We ran r²SCAN+rVV10 on Cu4TeS3 [Pmn21] and found that its unit-cell volume (16 atoms) is 297.4 Å³.
We ran r²SCAN on La7PmBi7O29(IO3) [P1] and found that its volume of the unit cell is 711.8 Å³ and its number of formula units Z is 1.
We ran PET-MAD-S 1.6 (machine-learned potential) on Ag11CuSn4 [Pmm2] and found that its conventional cell volume is 295.6 Å³, its number of formula units Z is 1 and its volume per atom is 18.48 Å³.
When V7Mo [R-3m] is calculated with r²SCAN, the volume of the unit cell (hexagonal axes, 48 atoms) is 654.7 Å³ and the volume per atom is 13.64 Å³.
When CuFe2Se4 [Fd-3m] is calculated with DFT-LDA, the volume of the conventional unit cell is 929.7 Å³ and the number of formula units Z is 8.
When GaSb [Fm-3m] is calculated with r²SCAN+rVV10, the cell volume V (8 atoms) is 186.4 Å³ and the volume per atom is 23.30 Å³.
When iron palladium [R-3m] is calculated with EAM (force field), the conventional cell volume (hexagonal axes, 6 atoms) is 79.69 Å³ and the volume per atom is 13.28 Å³.
When MgHf [P-6m2] is calculated with r²SCAN+rVV10, the volume of the conventional unit cell is 134.0 Å³, the number of formula units Z is 3 and the volume per atom is 22.33 Å³.
We ran r²SCAN+rVV10 on K2AgCu2Cl6 [C2/m] and found that its unit cell volume is 554.8 Å³ and its number of formula units Z is 2.
When ZrNi6Al [P4/mmm] is calculated with AM05, the volume of the unit cell (8 atoms) is 93.67 Å³.
We ran PET-MAD-S 1.6+D3(BJ) (machine-learned potential) on ZrSnPtS6 [P3m1] and found that its unit cell volume is 190.6 Å³ and its number of formula units Z is 1.
We ran HSE on AgCdBr3 [R-3] and found that its cell volume (hexagonal axes) is 931.5 Å³ and its number of atoms in the cell is 30.
We ran r²SCAN+U on BaErFe4O7 [C2] and found that its volume of the unit cell (Z = 2) is 354.4 Å³.
When Ta7In [Cmmm] is calculated with r²SCAN, the unit-cell volume (16 atoms) is 295.5 Å³.
We ran PET-OMat-S (machine-learned potential) on In5PAs2Sb2 [R3m] and found that its volume of the unit cell (hexagonal axes) is 950.3 Å³ and its number of formula units Z is 3.
When Ta2V2W3 [R-3m] is calculated with HSE, the cell volume (hexagonal axes, Z = 3) is 327.3 Å³ and the volume per atom is 15.59 Å³.
We ran r²SCAN+rVV10 on CsAlS2 [C2/c] and found that its unit cell volume (Z = 4) is 481.0 Å³.
When Lu3Pt5Al6 [Immm] is calculated with r²SCAN, the cell volume is 479.9 Å³, the number of atoms in the cell is 28 and the volume per atom is 17.14 Å³.
We ran DFT-LDA on TiSnSi2O8 [P3] and found that its volume of the conventional unit cell (12 atoms) is 213.5 Å³.
When hafnium silicon selenide [P4/nmm] is calculated with PET-OMAD-S+D3(BJ) (machine-learned potential), the unit cell volume (6 atoms) is 101.9 Å³ and the volume per atom is 16.98 Å³.
We ran r²SCAN on La2RhGe3 [Pmm2] and found that its conventional cell volume is 138.2 Å³ and its number of formula units Z is 1.
When CaSnO2S [P4mm] is calculated with SevenNet-l3i5 (machine-learned potential), the cell volume (5 atoms) is 88.22 Å³.
When Ni2AuAgSn4 [P2/m] is calculated with PET-OMat-S (machine-learned potential), the volume of the conventional unit cell (Z = 1) is 162.2 Å³ and the volume per atom is 20.27 Å³.
When actinium(III) oxide [Ia-3] is calculated with r²SCAN, the unit cell volume is 1650 Å³ and the number of formula units Z is 16.
We ran SevenNet-0 (machine-learned potential) on RbMgRhCl6 [P312] and found that its volume of the unit cell is 259.3 Å³ and its number of atoms in the cell is 9.
When gallium niobate [P2/c] is calculated with HSE, the unit cell volume (12 atoms) is 126.6 Å³ and the volume per atom is 10.55 Å³.
When SrCaBi4O8 [Cm] is calculated with PET-OMAD-S+D3(BJ) (machine-learned potential), the unit cell volume (28 atoms) is 449.5 Å³ and the volume per atom is 16.05 Å³.
When TiAuZn2 [P4/mmm] is calculated with GGA-PBEsol, the cell volume is 61.15 Å³ and the number of atoms in the cell is 4.
We ran r²SCAN on YBiMoO6 [Pca2_1] and found that its unit-cell volume is 495.4 Å³ and its number of formula units Z is 4.
We ran GGA-PBEsol on MgIn2SnAs4 [Aem2] and found that its unit cell volume (Z = 4) is 892.9 Å³.
When CaGa4O7 [C2/c] is calculated with r²SCAN, the unit-cell volume is 649.4 Å³ and the number of formula units Z is 4.
When PbO2 [Pbcn] is calculated with r²SCAN, the unit-cell volume is 332.9 Å³, the number of atoms in the cell is 24 and the volume per atom is 13.87 Å³.